First-principles data

At the r²SCAN+U level, Ba1 Fe2 O4 (Cmc2<sub>1</sub>, No. 36) (temp. 600 K) shows a phonon frequency below which 50% of the heat is carried for a grain size of 100 nm of 46 1/cm and a phonon frequency below which 90% of the heat is carried for a grain size of 100 nm of 201 1/cm. According to r²SCAN+U, F4 Li1 Ni1 (P2<sub>1</sub>/c, No. 14) has a calculated energy band gap of 1.32 eV. At the r²SCAN level, O8 Sn3 Zn2 (C2/m, No. 12) shows an ω<sub>LO</sub>,max of 690 1/cm. According to r²SCAN, Ba1 In4 Pd6 (P-6m2, No. 187) has a compression modulus of 101 GPa. According to r²SCAN, Cu2 Te1 Y2 (P-6m2, No. 187) has a superconducting pairing gap of 0.039 meV, a λ<sub>L</sub> of 71 nm, a coherence length in the superconducting state of 1500 nm, a phonon-enhanced Sommerfeld coefficient of 10 mJ/(K² mol of formula units), a N(E<sub>F</sub>) for both spins of 0.62 per eV per atom and a plasma frequency of 3.3 eV. According to r²SCAN, Ba5 Ca12 Sr2 (P-1, No. 2) has a magnetic moment per atom of 0.00 μB/atom. According to r²SCAN+U and HSE06, Co1 Fe2 O12 P3 (R-3c, No. 167) has an electronic contribution to the dielectric constant of 4.14, an ionic dielectric constant of 8.70, a refraction index of 2.03, a linear birefringence of 0.115, a normal-incidence reflectance below the band gap of 0.116 and an electronic polarizability of 25.9 Å³ per formula unit. According to r²SCAN, Sr2CaPd4In3 (P-4m2) has a C<sub>abs</sub>/V of a small sphere in water (400–700 nm) of 33 μm²/μm³ and a C<sub>abs</sub>/V of a small sphere in water (700–1350 nm) of 5.9 μm²/μm³. According to r²SCAN+rVV10 with HSE06 band edges, a tetragonal Mo<sub>5</sub>Si<sub>3</sub> (110) contact on rhombohedral GeTe (11-20), lattice match 2 (remark: this method failed a lab check: a barrier's change between two metals on one substrate) has an electron injection barrier of 0.370 eV. According to r²SCAN, B4 Cr1 Fe2 (Immm, No. 71) has a modulus of rigidity (G) of 191 GPa, a tensile modulus of 456 GPa, a Poisson's ratio ν of 0.19, a mass density of 6.24 g/cm^3, a bulk modulus −V(∂P/∂V) of 243 GPa and a universal anisotropy factor A<sub>U</sub> of 0.16. According to r²SCAN, a (010) slab of Ag2 Cd1 Se1 Sn1 Te3 (Cm, No. 8) has a r2SCAN-calculated energy of nondissociative adsorption of CH<sub>4</sub> of -0.15 eV. According to r²SCAN with spin–orbit coupling, Mn1 Ni2 Pd6 (C2/m, No. 12) has a spin magnetization of 0.71 T. According to r²SCAN, the 193Ir Mössbauer spectrum of Zr2Ir3In2 (R-3m) has an average isomer shift relative to Ir metal of 0.46 mm/s. At the HSE06 level, Au1 K3 Na2 O2 Te1 (P-4m2, No. 115) (biaxial ε<sub>∥</sub> = -1%, (001) plane) shows a calculated minimum direct energy gap of 2.875 eV, a harmonic mean of the directional hole effective masses of 1.050 mₑ, a strain energy of 0.893 meV atom⁻¹ and a ⟨σ<sub>∥</sub>⟩ (tension positive) of -0.540 GPa. At the r²SCAN level, Au1 Mg2 Pd5 (I4/mmm, No. 139) shows a calculated energy band gap of 0.00 eV. At the r²SCAN+rVV10 level, Gd1 I2 La1 P1 (P3m1, No. 156) shows a ΔE<sub>f</sub> of -1.77 eV/atom. At the r²SCAN level, Al1 Fe1 Ir1 Zr1 (F-43m, No. 216) shows a static dielectric constant of 44.3. According to r²SCAN with HSE06 band edges, interstitial O in GeSi3O8 (P3221) has a zero-phonon line for hole capture in charge state -1 of 3.65 eV, a Franck–Condon relaxation energy on hole trapping by the -1 charge state of 2.47 eV, an average phonon energy ⟨ħω⟩ for hole trapping at a defect of charge -1 of 34 meV, a lower bound on the HR factor for hole capture at charge -1 of 73.4, a classical activation energy for non-radiative capture of a hole by the defect with charge -1 of 0.14 eV and a PL band maximum ħω_max for radiative capture of a VBM hole in charge state -1 of 1.18 eV. According to r²SCAN+U, SrNiF4 (Cmc21) has a ∂E<sub>g</sub>/∂p of -7.4 meV/GPa, a calculated change in band gap per unit volumetric strain of 0.54 eV, a calculated hydrostatic deformation potential of the lowest direct gap (dE/d ln V) of 0.54 eV, a fractional change in magnetic moment per fractional change in volume of 0.02 and a bulk modulus −V(∂P/∂V) of 72.7 GPa. At the r²SCAN level, As2 Ni2 Y1 (I4/mmm, No. 139) shows a d<sub>NN</sub>(Ni–As) of 2.33 Å and a d<sub>NN</sub>(Y–As) of 3.11 Å. At the r²SCAN level, Zr3Nb2Ge3 (P63/mcm) shows a real part of the dielectric function at 633 nm of 3.8 and an imaginary part of the dielectric constant at a wavelength of 633 nm of 23. At the r²SCAN+rVV10 level, Re1 S4 W1 (Pmmn, No. 59) shows a unit cell dimension a of 3.153 Å, a lattice parameter b of 12.40 Å, a c-axis lattice parameter of 5.498 Å, a mass density of 7.696 g/cm^3, an average nearest-neighbor distance ⟨d<sub>NN</sub>⟩ of 2.384 Å and a mean interlayer spacing ⟨d⟩ of 6.201 Å. According to mBEEF, Br6 In1 Rb1 (P1, No. 1) (remark: doubtful) has a conduction-band effective mass of 2.44 mₑ. At the HSE06 level, Ni3 O16 P4 V1 (Pm, No. 6) shows a maximum absolute local magnetic moment on Ni (atomic-sphere integration) of 1.71 μB and a maximum absolute local magnetic moment on O (atomic-sphere integration) of 0.19 μB.